First-principles data

| Compound | Method | Remark | Result |
|---|---|---|---|
| Rh2Si/Si(111) stack, with interfacial Ba | r2SCAN with HSE06 band edges | this method failed its lab check | Ec − EF at the interface 0.55 eV; EF − Ev at the interface 0.57 eV |
| K3Sb(0001) contacted by NiB(110), fit 3 | r2SCAN+rVV10 with HSE06 band edges | this method failed a lab check: a barrier's change between two metals on one substrate | Ec − EF at the interface 0.193 eV; EF − Ev at the interface 0.676 eV |
| 4H-SiC–a-Si0.7La0.3O1.13N0.48 interface | r2SCAN with hybrid band edges | a learned potential made the glass; this method failed a lab check: barrier for electrons | conduction-edge offset (barrier for electrons) 2.02 eV |
| Ti3Pt/ZnTe(001) stack | r2SCAN with HSE06 band edges | this method failed its lab check | Ec − EF at the interface 1.26 eV; EF − Ev at the interface 0.70 eV |
| ErPt2/diamond(001) stack | r2SCAN with HSE06 band edges | this method failed its lab check; 4f levels left out | Ec − EF at the interface 4.13 eV; EF − Ev at the interface 1.17 eV |
| Sc5Pb3/AlGaSb2(001) stack | r2SCAN with HSE06 band edges | this method failed its lab check | Ec − EF at the interface 0.21 eV; EF − Ev at the interface 0.64 eV |
| GaN–a-Sr0.8B0.2O1.1 interface | r2SCAN with hybrid band edges | a learned potential made the glass; this method failed a lab check: barrier for electrons | conduction-edge offset (barrier for electrons) 1.59 eV |
| HfN(100)/1L PtS2 junction | r2SCAN+rVV10 with HSE06 band edges | the sheet didn't stay whole; this method failed a lab check: a barrier's change between two contacts, against spectra | Ec − EF at the interface 1.05 eV; EF − Ev at the interface 1.60 eV |
| In(001)/1L SnS junction | r2SCAN+rVV10 with HSE06 band edges | this method failed a lab check: a barrier's change between two contacts, against spectra | Ec − EF at the interface 0.835 eV; EF − Ev at the interface 1.30 eV |
| RuO2(110)/1L phosphorene junction | r2SCAN+rVV10 with HSE06 band edges | the sheet didn't stay whole; this method failed a lab check: a barrier's change between two contacts, against spectra | Ec − EF at the interface 0.341 eV; EF − Ev at the interface 1.18 eV |
| Ca2Nb2O7(110) contacted by Na(110) | r2SCAN+rVV10 with HSE06 band edges | this method failed a lab check: a barrier's change between two metals on one substrate | Ec − EF at the interface 0.122 eV; EF − Ev at the interface 2.81 eV |
| 4H-SiC–a-SiO0.44N1.04 interface | r2SCAN with hybrid band edges | a learned potential made the glass; this method failed a lab check: barrier for electrons | conduction-edge offset (barrier for electrons) 2.031 eV |